Simulation summary

Q: What does r2SCAN+rVV10 shifted to the HSE06 gap give for rhombohedral ordered CdTe0.5Se0.5 [R3m, No. 160]?
A: The theoretical onset above band gap is 0.08 eV, the onset of direct absorption at 10 per μm is 2.99 eV, the direct absorption at 589 nm is 4.4 per μm and the efficiency of an ideal solar cell 0.5 μm thick by direct absorption is 28.6 %.

Task: estimate the r2SCAN+rVV10 with HSE06 band edges result for nickel on the tin site (Ni_Sn) in tetragonal tin(IV) fluoride [I4/mmm, No. 139].
Answer: transition level above valence band (0/-1) 2.23 eV, transition level below conduction band (0/-1) 3.44 eV and transition level above valence band (-1/-2) 4.90 eV